tetragonal Li3HgBi2 (P4/mmm)
functional: r²SCAN+rVV10
magnetic moment: 0.00 μB/formula unit

rhombohedral Sc2SbS (R-3m)
functional: r2SCAN
magnetic moment: 0.00 μB/formula unit

monoclinic Mn7CuSi13 (Cc)
functional: r2SCAN
magnetic moment: 0.00 μB/formula unit

monoclinic Sb8S3 (P21/m)
functional: rev-vdW-DF2
magnetic moment: 0.00 μB/formula unit

tetragonal Y2AuC2 (I4/mmm)
functional: r2SCAN
magnetic moment: 0.00 μB/formula unit

rhombohedral Fe9Sn7 (R-3m)
functional: r2SCAN
magnetic moment: 22.25 μB/formula unit

rhombohedral Ni2FeCr3O8 (R3m)
functional: r²SCAN+U
magnetic moment: 4.00 μB/formula unit

NiCoC2O6 (R-3)
functional: LDA
remark: another spin order may be lower
magnetic moment: 4.96 μB/formula unit

orthorhombic Fe3NiB2 (Cmcm)
functional: WC
remark: another spin order may be lower
magnetic moment: 5.70 μB/formula unit

tetragonal CaFeIrGe2 (I-4m2)
functional: PBEsol
remark: other calculations of this phase find no net moment
magnetic moment: 0.82 μB/formula unit

tetragonal V5Ge3 (I4/mcm)
functional: r2SCAN
magnetic moment: 0.00 μB/formula unit

tetragonal MgSc2Co (P4/mmm)
functional: HSE06
magnetic moment: 1.10 μB/formula unit

monoclinic Gd2ScGaO6 (P21/c)
functional: HSE06
magnetic moment: 0.00 μB/formula unit

tetragonal Sr2AmZrO6 (P4/mmm)
functional: r2SCAN
magnetic moment: 0.00 μB/formula unit

rhombohedral La3BiS3 (R3c)
functional: r²SCAN+rVV10
magnetic moment: 0.00 μB/formula unit

orthorhombic NbVO4 (Pmn21)
functional: PBEsol
remark: another spin order may be lower
magnetic moment: 1.92 μB/formula unit